Computed values

Task: estimate the r2SCAN+rVV10 with HSE06 band edges result for cubic LiAlGe(110)/orthorhombic zinc orthostannate (010) [spinel (110)].
Answer: valence band lineup (LiAlGe measured from Zn2SnO4) 2.96 eV and conduction band lineup (LiAlGe measured from Zn2SnO4) 0.47 eV

Task: estimate the r2SCAN+rVV10 with HSE06 band edges result for hexagonal molybdenum diselenide (0001)/hexagonal potassium arsenide (0001).
Answer: valence band lineup (MoSe2 measured from K3As) -0.817 eV and conduction band lineup (MoSe2 measured from K3As) -0.145 eV

Task: estimate the r2SCAN+rVV10 with HSE06 band edges result for tetragonal CdZnTe2(001) [zincblende (100)]/cubic ruthenium diselenide (100).
Answer: valence band lineup (CdZnTe2 measured from RuSe2) 0.36 eV and conduction band lineup (CdZnTe2 measured from RuSe2) 0.67 eV

Task: estimate the r2SCAN+rVV10 with dielectric-dependent hybrid r2SCAN band edges result for F-43m InAs(110) on F-43m CdS(110).
Answer: valence band lineup (InAs measured from CdS) 1.65 eV

Q: What does r2SCAN+rVV10 with HSE06 band edges give for cubic calcium oxide (100)/trigonal MgAl2C2(0001)?
A: The valence band lineup (CaO measured from MgAl2C2) is -2.99 eV and the conduction band lineup (CaO measured from MgAl2C2) is -0.207 eV.

Q: What does r2SCAN+rVV10 with dielectric-dependent hybrid r2SCAN band edges give for tetragonal magnesium germanium phosphide (110)/tetragonal silver gallium sulfide (110) (remark: not checked against measurements)?
A: The valence band lineup (MgGeP2 measured from AgGaS2) is 0.52 eV and the conduction band lineup (MgGeP2 measured from AgGaS2) is 0.13 eV.